Calculated properties

LaPt2Ge (#62) / DFT-r2SCAN / volume 20.0 Å³ per atom
GaAl4N5 (I4/m), -1.5% uniaxial strain along [100] / DFT-r2SCAN / volume 8.4 Å³ per atom
Cd2MgSeTe2 (C2) / DFT-r2SCAN / volume 27.9 Å³ per atom
MgMnSe2 (#123), 3 + 3 superlattice / PET-OMat-S (machine-learned potential) (remark: not the ground state) / volume 20.6 Å³ per atom
BaSrGa6AlIn (#44) / DFT-PBEsol / volume 22.6 Å³ per atom
Ba2TiSnO6 (#225), at 3 GPa / MS1 / volume 13.3 Å³ per atom
PbSnSeTe (#11) / DFT-HSE06 / volume 30.8 Å³ per atom
HfTa3Pt8 (#71) / MACE-MPA-0 (machine-learned potential) / volume 16.7 Å³ per atom
Mg2Ni2Si3 (C2/m), -1% uniaxial strain along [100] / DFT-r2SCAN / volume 13.8 Å³ per atom
Zn2Be2Se3S (#5) / DFT-r2SCAN / volume 19.0 Å³ per atom
MgCdHg2S4 (Cm) / DFT-PBEsol / volume 24.5 Å³ per atom
TaNiP (#62) / DFT-PBEsol / volume 12.6 Å³ per atom
Lu7YInAl7O24 (#2) / PBE0 / volume 10.3 Å³ per atom
Mg8PdAu2 (#71) / PET-OMat-S (machine-learned potential) / volume 19.4 Å³ per atom
Ca2Fe2TaN5 (#5) / DFT-r2SCAN / volume 13.5 Å³ per atom
Rb2NaVCl6 (#225) / r²SCAN+U+rVV10 / volume 25.8 Å³ per atom